Calculated properties

Crystal; Symmetry; Method; Result
Mo12Co3Ir; Fm-3; r²SCAN; "volume of the conventional unit cell 944.0 Å³; number of formula units Z 4"
Ba2ZnBi6; C2/m; r2SCAN+rVV10; cell volume V (Z = 2) 584.8 Å³
LaAl2Sn2; Fmmm; GGA-PBEsol; "volume of the conventional unit cell 488.2 Å³; number of formula units Z 4; volume per atom 24.41 Å³"
HgIn2PbCl4; C2/m; PET-OMat-S (machine-learned potential); conventional cell volume (16 atoms) 519.0 Å³
AuCu4In; P3m1; r2SCAN+SOC; "unit-cell volume 87.61 Å³; number of atoms in the cell 6; volume per atom 14.60 Å³"
CdSiN2; P-6m2; r2SCAN+D3(BJ); "unit cell volume 50.34 Å³; number of formula units Z 1"
CuSn2; Fm-3m; GGA-PBEsol; conventional cell volume (12 atoms) 260.6 Å³
LiBaAs; P-6m2; MACE-MPA-0 (machine-learned potential); cell volume V (3 atoms) 82.86 Å³